Computed values

Mn2FeAs in Cmcm / r²SCAN / net moment: 0.00 μB/formula unit
RbKCoO2 in P212121 / PBE+U / net moment: 0.00 μB/formula unit
orthorhombic SSn<sub>2</sub>Te in Pmn2<sub>1</sub>, orthorhombic / r²SCAN / net moment: 0.00 μB/formula unit
monoclinic Cr<sub>2</sub>FeIr<sub>8</sub> in C2/m, monoclinic / r²SCAN / net moment: 0.00 μB/formula unit
monoclinic La<sub>5</sub>P<sub>3</sub>Te in C2/m, monoclinic / HSE / net moment: 0.88 μB/formula unit
monoclinic CdHgO<sub>4</sub>V in Cm, monoclinic / r2SCAN+D3(BJ) (remark: another spin order may be lower) / net moment: 1.00 μB/formula unit
santarosaite (copper metaborate) / r²SCAN / net moment: 0.67 μB/formula unit
monoclinic Au<sub>2</sub>Cu<sub>9</sub>Ni<sub>3</sub>Pt in Cm, monoclinic / r²SCAN (remark: another spin order may be lower) / net moment: 1.43 μB/formula unit
cubic CoCrFePb in F-43m, cubic / HSE (remark: doubtful: the cells may be in different spin or electronic states, so their differences needn't come from the stated change; another spin order may be lower) / net moment: 3.23 μB/formula unit
ilmenite-type sodium bismuthate(V) / r²SCAN / net moment: 0.00 μB/formula unit
PtIr2O6 in P21/c / r²SCAN / net moment: 0.00 μB/formula unit
tetragonal CuNi<sub>6</sub>Pt in P4/mmm, tetragonal / HISS (remark: another spin order may be lower) / net moment: 5.83 μB/formula unit